- ZnRuMnNb (F-43m): DFT (r2SCAN) logarithmic volume derivative of the magnetic moment 0.97, incompressibility K 169 GPa
- CrThB4 (Pbam): DFT (r2SCAN) logarithmic volume derivative of the magnetic moment 2.19, incompressibility K 213 GPa
- VAg2BaS4 (I222): DFT (r2SCAN) logarithmic volume derivative of the magnetic moment -0.58, incompressibility K 39.0 GPa
- Pd6FeMg (P4/mmm): DFT (r2SCAN) logarithmic volume derivative of the magnetic moment 0.33, incompressibility K 161 GPa
- InNi9Ge2 (P4/mmm): DFT (r2SCAN) logarithmic volume derivative of the magnetic moment 1.64, incompressibility K 198 GPa
- CoMn3 (Cmcm): DFT (r2SCAN) logarithmic volume derivative of the magnetic moment 0.70, incompressibility K 112 GPa